Calculated properties

Compound, Space group, Functional, Result
rhombohedral Cr3Se8, R-3, r2SCAN meta-GGA, plasma frequency 0.30 eV; rms Fermi velocity 1.70 ×10⁵ m/s; lowest plasma frequency 0.27 eV; highest plasma frequency 0.31 eV; spin polarisation of current 31 %
orthorhombic PdPtAg4, Pmmm, r2SCAN meta-GGA, plasma frequency 6.27 eV; rms Fermi velocity 9.55 ×10⁵ m/s; resistivity times mean free path 12.2 ×10⁻¹⁶ Ω m²; lowest plasma frequency 5.31 eV; highest plasma frequency 7.13 eV; resistivity times mean free path along best axis 8.65 ×10⁻¹⁶ Ω m²
NaCl-type erbium monosulfide, -, r2SCAN meta-GGA, plasma frequency 7.27 eV; rms Fermi velocity 9.84 ×10⁵ m/s; resistivity times mean free path 9.65 ×10⁻¹⁶ Ω m²
tetragonal Ba4AlBi4, P4_2/nmc, r²SCAN+rVV10, plasma frequency 1.73 eV; rms Fermi velocity 2.84 ×10⁵ m/s; resistivity times mean free path 48.1 ×10⁻¹⁶ Ω m²; lowest plasma frequency 1.66 eV; highest plasma frequency 1.77 eV; resistivity times mean free path along best axis 46.2 ×10⁻¹⁶ Ω m²
La4SnAsSe2, P2/m, r²SCAN+rVV10, plasma frequency 3.12 eV; rms Fermi velocity 6.19 ×10⁵ m/s; resistivity times mean free path 31.3 ×10⁻¹⁶ Ω m²; lowest plasma frequency 3.09 eV; highest plasma frequency 3.17 eV; resistivity times mean free path along best axis 31.1 ×10⁻¹⁶ Ω m²
tetragonal YFe2As2, I4/mmm, r2SCAN meta-GGA, plasma frequency 1.64 eV; rms Fermi velocity 2.56 ×10⁵ m/s; resistivity times mean free path 51.1 ×10⁻¹⁶ Ω m²; lowest plasma frequency 1.40 eV; highest plasma frequency 1.75 eV; resistivity times mean free path along best axis 44.7 ×10⁻¹⁶ Ω m²
hexagonal SrAuAs, P6_3/mmc, r2SCAN meta-GGA, plasma frequency 1.25 eV; rms Fermi velocity 6.93 ×10⁵ m/s; resistivity times mean free path 237 ×10⁻¹⁶ Ω m²; lowest plasma frequency 0.43 eV; highest plasma frequency 1.51 eV; resistivity times mean free path along best axis 170 ×10⁻¹⁶ Ω m²
orthorhombic Cu3Au4Ga, Pmma, r2SCAN meta-GGA, plasma frequency 7.17 eV; rms Fermi velocity 10.2 ×10⁵ m/s; resistivity times mean free path 10.2 ×10⁻¹⁶ Ω m²; lowest plasma frequency 6.86 eV; highest plasma frequency 7.44 eV; resistivity times mean free path along best axis 9.62 ×10⁻¹⁶ Ω m²
orthorhombic Ni5Ag3, Cmmm, r2SCAN meta-GGA, plasma frequency 5.60 eV; rms Fermi velocity 4.47 ×10⁵ m/s; resistivity times mean free path 9.75 ×10⁻¹⁶ Ω m²; lowest plasma frequency 5.41 eV; highest plasma frequency 5.81 eV; resistivity times mean free path along best axis 8.71 ×10⁻¹⁶ Ω m²
tetragonal Li4Mg2HgTl, P-4m2, r2SCAN meta-GGA, plasma frequency 6.11 eV; rms Fermi velocity 9.55 ×10⁵ m/s; resistivity times mean free path 12.9 ×10⁻¹⁶ Ω m²; lowest plasma frequency 5.65 eV; highest plasma frequency 6.32 eV; resistivity times mean free path along best axis 12.0 ×10⁻¹⁶ Ω m²
orthorhombic Pd2AuBi2, Immm, r2SCAN meta-GGA, plasma frequency 4.89 eV; rms Fermi velocity 7.00 ×10⁵ m/s; resistivity times mean free path 15.5 ×10⁻¹⁶ Ω m²; lowest plasma frequency 3.98 eV; highest plasma frequency 5.58 eV; resistivity times mean free path along best axis 12.8 ×10⁻¹⁶ Ω m²
tetragonal LiPuN2, I4_1/amd, r2SCAN meta-GGA, plasma frequency 1.04 eV; rms Fermi velocity 1.41 ×10⁵ m/s; resistivity times mean free path 71.2 ×10⁻¹⁶ Ω m²; lowest plasma frequency 0.97 eV; highest plasma frequency 1.07 eV; resistivity times mean free path along best axis 66.8 ×10⁻¹⁶ Ω m²
trigonal MnCo3Ge2, P-3m1, r2SCAN meta-GGA, plasma frequency 4.50 eV; rms Fermi velocity 5.53 ×10⁵ m/s; resistivity times mean free path 14.3 ×10⁻¹⁶ Ω m²; lowest plasma frequency 3.98 eV; highest plasma frequency 4.74 eV; resistivity times mean free path along best axis 12.7 ×10⁻¹⁶ Ω m²
orthorhombic La5Al2, Ibam, r2SCAN meta-GGA, plasma frequency 2.37 eV; rms Fermi velocity 2.54 ×10⁵ m/s; resistivity times mean free path 23.9 ×10⁻¹⁶ Ω m²; lowest plasma frequency 2.02 eV; highest plasma frequency 2.88 eV; resistivity times mean free path along best axis 17.0 ×10⁻¹⁶ Ω m²
monoclinic Co6Zn5Ge, P2/m, r2SCAN meta-GGA, plasma frequency 5.38 eV; rms Fermi velocity 6.76 ×10⁵ m/s; resistivity times mean free path 12.6 ×10⁻¹⁶ Ω m²; lowest plasma frequency 4.90 eV; highest plasma frequency 5.91 eV; resistivity times mean free path along best axis 11.2 ×10⁻¹⁶ Ω m²
orthorhombic WNiRhPt3, Cmcm, r2SCAN meta-GGA, plasma frequency 3.96 eV; rms Fermi velocity 3.48 ×10⁵ m/s; resistivity times mean free path 11.7 ×10⁻¹⁶ Ω m²; lowest plasma frequency 2.34 eV; highest plasma frequency 5.95 eV; resistivity times mean free path along best axis 5.52 ×10⁻¹⁶ Ω m²
tetragonal Y2MgIr3Ga4, P-4m2, r2SCAN meta-GGA, plasma frequency 4.32 eV; rms Fermi velocity 5.16 ×10⁵ m/s; resistivity times mean free path 14.2 ×10⁻¹⁶ Ω m²; lowest plasma frequency 2.05 eV; highest plasma frequency 5.09 eV; resistivity times mean free path along best axis 10.3 ×10⁻¹⁶ Ω m²
hexagonal Sc2Cu3Zn, P6_3/mmc, r2SCAN meta-GGA, plasma frequency 4.13 eV; rms Fermi velocity 4.04 ×10⁵ m/s; resistivity times mean free path 12.2 ×10⁻¹⁶ Ω m²; lowest plasma frequency 4.10 eV; highest plasma frequency 4.15 eV; resistivity times mean free path along best axis 12.2 ×10⁻¹⁶ Ω m²
hexagonal YScPd4Ga2, P-6m2, r2SCAN meta-GGA, plasma frequency 4.84 eV; rms Fermi velocity 5.42 ×10⁵ m/s; resistivity times mean free path 12.3 ×10⁻¹⁶ Ω m²; lowest plasma frequency 3.56 eV; highest plasma frequency 5.37 eV; resistivity times mean free path along best axis 10.2 ×10⁻¹⁶ Ω m²
tetragonal La2Pd3InAl4, P-4m2, r2SCAN meta-GGA, plasma frequency 3.94 eV; rms Fermi velocity 4.64 ×10⁵ m/s; resistivity times mean free path 15.5 ×10⁻¹⁶ Ω m²; lowest plasma frequency 2.56 eV; highest plasma frequency 4.48 eV; resistivity times mean free path along best axis 12.0 ×10⁻¹⁶ Ω m²
tetragonal ScNiRhSi2, I-4m2, r2SCAN meta-GGA, plasma frequency 3.87 eV; rms Fermi velocity 3.88 ×10⁵ m/s; resistivity times mean free path 15.5 ×10⁻¹⁶ Ω m²; lowest plasma frequency 3.12 eV; highest plasma frequency 5.04 eV; resistivity times mean free path along best axis 9.91 ×10⁻¹⁶ Ω m²
cubic CaLaIrPd, F-43m, r2SCAN meta-GGA, plasma frequency 2.04 eV; rms Fermi velocity 4.08 ×10⁵ m/s; resistivity times mean free path 51.4 ×10⁻¹⁶ Ω m²
SrPdPtGa2, P4/nmm, r2SCAN meta-GGA, plasma frequency 4.74 eV; rms Fermi velocity 6.13 ×10⁵ m/s; resistivity times mean free path 14.1 ×10⁻¹⁶ Ω m²; lowest plasma frequency 3.21 eV; highest plasma frequency 5.34 eV; resistivity times mean free path along best axis 10.9 ×10⁻¹⁶ Ω m²
orthorhombic Y2Zn3Ga, Pmm2, r2SCAN meta-GGA, plasma frequency 4.96 eV; rms Fermi velocity 5.80 ×10⁵ m/s; resistivity times mean free path 12.2 ×10⁻¹⁶ Ω m²; lowest plasma frequency 4.07 eV; highest plasma frequency 6.09 eV; resistivity times mean free path along best axis 7.85 ×10⁻¹⁶ Ω m²
Ti4NbFe5, P4/mmm, r2SCAN meta-GGA, plasma frequency 2.93 eV; rms Fermi velocity 3.30 ×10⁵ m/s; resistivity times mean free path 20.7 ×10⁻¹⁶ Ω m²; lowest plasma frequency 2.44 eV; highest plasma frequency 3.15 eV; resistivity times mean free path along best axis 18.2 ×10⁻¹⁶ Ω m²
cubic NaPtCd2, Fm-3m, r2SCAN meta-GGA, plasma frequency 7.14 eV; rms Fermi velocity 10.5 ×10⁵ m/s; resistivity times mean free path 10.5 ×10⁻¹⁶ Ω m²
ErPt2Si2, P4/nmm, r2SCAN meta-GGA, plasma frequency 5.03 eV; rms Fermi velocity 6.11 ×10⁵ m/s; resistivity times mean free path 12.4 ×10⁻¹⁶ Ω m²; lowest plasma frequency 4.10 eV; highest plasma frequency 5.43 eV; resistivity times mean free path along best axis 10.5 ×10⁻¹⁶ Ω m²
tetragonal LaAg2Al4Si, P4/nmm, r2SCAN meta-GGA, plasma frequency 4.10 eV; rms Fermi velocity 7.16 ×10⁵ m/s; resistivity times mean free path 23.2 ×10⁻¹⁶ Ω m²; lowest plasma frequency 2.67 eV; highest plasma frequency 4.65 eV; resistivity times mean free path along best axis 19.0 ×10⁻¹⁶ Ω m²
rhombohedral Pt2CuGa3, R-3c, r2SCAN meta-GGA, plasma frequency 6.03 eV; rms Fermi velocity 8.58 ×10⁵ m/s; resistivity times mean free path 12.4 ×10⁻¹⁶ Ω m²; lowest plasma frequency 4.46 eV; highest plasma frequency 6.67 eV; resistivity times mean free path along best axis 10.2 ×10⁻¹⁶ Ω m²
orthorhombic BaAg, Cmcm, r2SCAN meta-GGA, plasma frequency 3.71 eV; rms Fermi velocity 5.04 ×10⁵ m/s; resistivity times mean free path 18.9 ×10⁻¹⁶ Ω m²; lowest plasma frequency 2.94 eV; highest plasma frequency 4.44 eV; resistivity times mean free path along best axis 13.6 ×10⁻¹⁶ Ω m²
monoclinic TaNi2Se6, C2/m, r²SCAN+rVV10, plasma frequency 2.05 eV; rms Fermi velocity 3.09 ×10⁵ m/s; resistivity times mean free path 42.8 ×10⁻¹⁶ Ω m²; lowest plasma frequency 1.27 eV; highest plasma frequency 2.92 eV; resistivity times mean free path along best axis 25.6 ×10⁻¹⁶ Ω m²
orthorhombic La2RuC4, Ibam, r2SCAN meta-GGA, plasma frequency 1.74 eV; rms Fermi velocity 3.48 ×10⁵ m/s; resistivity times mean free path 60.8 ×10⁻¹⁶ Ω m²; lowest plasma frequency 1.06 eV; highest plasma frequency 2.54 eV; resistivity times mean free path along best axis 31.6 ×10⁻¹⁶ Ω m²